crystal; space group; case; theory; remark; result
hexagonal barium gallium nitride Ba3GaN3; P6_3/m; -; r2SCAN; -; "elastic constant C11 66.8 GPa; elastic constant C12 20.4 GPa; elastic constant C13 37.6 GPa; elastic constant C33 91.8 GPa; elastic constant C44 22.9 GPa"
monoclinic silver rhodium fluoride Ag3RhF6; C2/m; -; r2SCAN; -; total (electronic + ionic) dielectric constant 8.8
tetragonal vanadium nitride VN; I4_1md; -; PET-OMAD-S (machine-learned potential); -; minimum optical phonon frequency ω_min at the Γ point (imaginary modes negative) 290.0 cm⁻¹
triclinic C24H32N8O6S2; P-1; -; HSE06; -; "computed minimum direct band gap 4.42 eV; computed electronic band gap E_g with SOC included 4.42 eV"
orthorhombic Sr-Ca compound Sr3Ca5; Cmmm; -; r2SCAN; -; "⟨q_Bader⟩(Sr) 0.79 e; ⟨q_Bader⟩(Ca) -0.48 e"
rhombohedral cesium bismuth manganese iodide CsBiMn2I8; R-3; -; r²SCAN+U+rVV10; -; net magnetization 0.00 μB/atom
triclinic Ag2NiGeS4; P1; -; r²SCAN and PBEsol+U; -; total (electronic + ionic) dielectric constant 12.5
monoclinic tantalum manganese selenide TaMnSe5; P2_1/m; -; PBEsol+DMFT; not the ground state; "largest paramagnetic-state d-shell local moment at long times 3.658 μB; max. d-shell μ_inst 3.814 μB"
SrNiGe; C2/m; -; r2SCAN; -; "elastic shear modulus 27.2 GPa; modulus of elasticity 69.3 GPa; Poisson coefficient 0.27; calculated density 5.36 g/cm³; K 49.0 GPa; universal anisotropy index A^U 1.8"
Na5RhO4; C2/m; -; r2SCAN; -; net magnetization 0.00 μB/atom
(110) orthorhombic sodium cadmium chloride Na2CdCl4 surface; Pbam; outermost layer Na, subsurface Cl, from the bulk band edges; HSE06; -; surface electron affinity (EA) 2.54 eV
monoclinic Ta2VO3(AsO4)3; P2/c; -; r²SCAN+D4; -; "elastic shear modulus 62 GPa; modulus of elasticity 145 GPa"
hexagonal Pd-In compound Pd5In; P-6m2; at the lattice parameters of Ag5In; LDA; -; DOS within ~0.2 eV of E_F 1.784 states/eV per atom
Sr4Zn3Al; Pmm2; -; r2SCAN; -; net magnetization 0.09 μB/atom
monoclinic lanthanum platinum germanide La3Pt4Ge6; P2_1/m; -; r2SCAN; -; "⟨q_Bader⟩(La) 1.60 e; ⟨q_Bader⟩(Pt) -1.24 e; ⟨q_Bader⟩(Ge) 0.03 e"
cubic strontium gold arsenide Sr2AuAs; Fm-3m; -; HSE06; -; computed E_g^dir 1.085 eV
vertical WSeS/PtTe2 heterostructure of monolayers; -; -; r²SCAN+rVV10; -; "binding energy between the layers 15.8 meV/Å²; vdW gap width 3.58 angstrom; interfacial dipole 0.0846 eV"
hexagonal La(0001) grown on tetragonal Bi2O2Se(101); -; -; r²SCAN+rVV10; -; minimum interfacial distance 2.35 angstrom
tetragonal strontium calcium zinc nitride SrCaZnN2; I4mm; -; HSE06 with spin–orbit coupling; -; intrinsic thermopower at 900 K with a scattering rate proportional to the density of states -599 μV K⁻¹
zinc-blende SnGe; -; biaxially strained by -2.25% in the (110) plane; rSCAN; -; atomic volume 27.8 Å³ per atom
SrPd4Al6; P-6m2; -; r2SCAN; -; "intraband plasma frequency 5.11 eV; root-mean-square Fermi velocity 7.75 ×10⁵ m/s; bulk resistivity × electron mean free path 15.4 ×10⁻¹⁶ Ω m²; smallest principal plasma frequency 3.84 eV; plasma frequency along the direction where it is highest 7.00 eV; figure of merit ρλ along the optimal transport axis 9.12 ×10⁻¹⁶ Ω m²"
triclinic NaTbP2S6; P-1; -; r2SCAN; -; "largest phonon frequency in the Brillouin zone 640 cm⁻¹; highest zone-center longitudinal optical phonon frequency 638 cm⁻¹; average phonon frequency ⟨ω⟩ 250 cm⁻¹; Debye temperature from the mean lattice vibrational frequency 480 K; largest phonon band gap 85 cm⁻¹; ZPE 46.5 meV/atom"
wurtzite-derived ZnSiN2; -; -; B3LYP; -; computed band gap 5.07 eV
orthorhombic strontium titanium technetium oxide Sr8Ti5Tc3O24; Pmmm; -; r²SCAN+U; -; "largest atom-resolved magnetic moment 1.54 μB; saturation magnetization 0.00 T; FM stabilisation energy against the most favourable competing order -97 meV per magnetic atom"
rhombohedral calcium indium phosphide CaIn2P2; R-3m; -; r²SCAN+rVV10; -; "largest phonon frequency in the Brillouin zone 334 cm⁻¹; highest zone-center longitudinal optical phonon frequency 334 cm⁻¹; average phonon frequency ⟨ω⟩ 183 cm⁻¹; Debye temperature from the mean lattice vibrational frequency 351 K; largest phonon band gap 0 cm⁻¹; ZPE 34.1 meV/atom"
rhombohedral Zn5S2SeTe2; R3m; -; PBEsol; -; "minimum optical phonon frequency ω_min at the Γ point (imaginary modes negative) 32.96 cm⁻¹; lattice thermal conductivity (κ_xx + κ_yy + κ_zz)/3 at 300 K 7.391 W m⁻¹ K⁻¹; κ_lat ⊥ c at 300 K 8.401 W m⁻¹ K⁻¹; directionally averaged lattice thermal conductivity at 300 K without isotope scattering 7.633 W m⁻¹ K⁻¹"
monoclinic SbO(PO4); C2/c; (11-1) surface plane, outermost layer a half-occupied layer of Sb, subsurface O, from the bulk band edges; r2SCAN; -; surface ionization potential 7.72 eV
(010) orthorhombic Zr3SiO surface; Cmcm; slab: large; RPBE; -; ΔE_H (RPBE) -0.797 eV
(101) tetragonal La-Au-Ag compound LaAu2Ag2 surface; I4/mmm; slab thickness = 11.5 Å; r2SCAN; -; "average nearest-neighbor distance 2.846 angstrom; distance between the top and bottom atomic planes of the slab 10.41 angstrom; shortest nearest-neighbor distance 2.763 angstrom"
orthorhombic indium gallium nitride In3GaN4; Pmn2_1; -; r²SCAN+rVV10; -; formation energy -0.27 eV per atom
(110) orthorhombic BeGeAsP surface; I2_12_12_1; outermost layer P, subsurface BeGe, from the bulk band edges; r2SCAN; -; surface electron affinity (EA) 4.36 eV
(011) orthorhombic rubidium copper hafnium sulfide RbCuHfS3 surface; Cmcm; -; r2SCAN; -; specific surface energy 0.48 J m-2